First-principles data

According to HSE06, Zr₃HfSb₂P₂ (space group No. 156) has a density of states within about 0.2 eV of the Fermi energy of 0.188 states/eV per atom. At the r²SCAN level, Au8SnSb6 (space group P-1) shows a Vzz(Sn) of -17.3 ×10²¹ V/m² and an EFG asymmetry parameter η at the Sn site of 0.70. According to r²SCAN, W2C (space group Pbcn) (at 600 K) has a median phonon mean free path for heat conduction of 22 nm, a median group velocity vg of the heat carriers of 1.9 km s⁻¹ and a thermal-conductivity-weighted median phonon lifetime of 15 ps. At the r2SCAN + SOC level, B2 RhAl (space group Pm-3m) (remark: The undoped crystal's own electrons and holes change the coefficient by 10 μV/K or more up to 10²¹ per cm³ at 300 K, up to 10²¹ at 600 K and up to 10²¹ at 900 K, and the second set's often at heavier doping and lower temperature too. Those values, of which some even have their sign reversed, hang on the overlap, and on giving electrons and holes the same relaxation time. HSE06 gives these bands no gap) shows an intrinsic Seebeck coefficient at room temperature of -3 μV/K, an intrinsic Seebeck coefficient at 600 K of -8 μV/K and an intrinsic Seebeck coefficient at 900 K of -13 μV/K. According to HSE06, a (100) slab of ZrSrSi₂O₇ (space group No. 14) (O-terminated, with O and Si beneath, from the bulk band edges) has a surface electron affinity of 1.9 eV. At the r²SCAN level, PtSc₄Ge₃ (space group No. 25) shows a ρ × λ (worst axis) of 42.7 ×10⁻¹⁶ Ω m². At the r2SCAN+rVV10 level, the (01-12) surface of SnTeS4 (space group P-3m1) shows a surface energy of 0.4 J/m2. At the r2SCAN+rVV10 level, Se₆₁Si₃₉ glass (remark: a learned potential made the glass) shows a mass density of 3.116 g cm⁻³, a Young's modulus of elasticity of 14.907 GPa, a mean coordination number ⟨r⟩ of 2.780, an average bond length d_avg of 2.300 angstrom and a formation energy relative to the pure elements of -0.351 eV/atom.